Simulation summary

According to r2SCAN, cristobalite-type PNO [I212121] has a unit cell volume of 148.6 Å³ and a number of atoms in the cell of 12.